WCuAl2 (Cmmm) by DFT-r2SCAN => unscreened Drude ħω_p 5.87 eV, lowest unscreened intraband plasma energy over electric-field directions 5.57 eV, lowest plasmon frequency 18.57 eV, solar absorptivity of the opaque material 43 %, fraction of daylight transmitted by a 10-nm-thick film 26 %, bandwidth of hyperbolic dispersion 0.00 eV
YPd2Ga (P6_3/mmc) by DFT-r2SCAN => unscreened Drude ħω_p 5.23 eV, lowest unscreened intraband plasma energy over electric-field directions 4.14 eV, lowest plasmon frequency 12.56 eV, localised surface plasmon Q factor (−ε_1/ε_2) for 633 nm light 0.79, solar absorptivity of the opaque material 36 %, fraction of daylight transmitted by a 10-nm-thick film 51 %
Ta2NbW (P4/mmm) by DFT-r2SCAN => unscreened Drude ħω_p 7.99 eV, lowest unscreened intraband plasma energy over electric-field directions 7.54 eV, lowest plasmon frequency 23.04 eV, localised surface plasmon Q factor (−ε_1/ε_2) for 633 nm light 0.16, solar absorptivity of the opaque material 34 %, fraction of daylight transmitted by a 10-nm-thick film 27 %
Zr6Ni2N (C2/m) by DFT-r2SCAN => unscreened Drude ħω_p 2.85 eV, lowest unscreened intraband plasma energy over electric-field directions 2.10 eV, lowest plasmon frequency 16.56 eV, localised surface plasmon Q factor (−ε_1/ε_2) for 633 nm light 0.05, solar absorptivity of the opaque material 42 %, fraction of daylight transmitted by a 10-nm-thick film 24 %